Simulation summary

WC gives Co2Al2Si [P-3m1] a unit cell volume (5 atoms) of 63.85 Å³ and a volume per atom of 12.77 Å³.

vdW-DF2 predicts that dimolybdenum nitride [I4₁/amd] has a volume of the unit cell (12 atoms) of 155.2 Å³.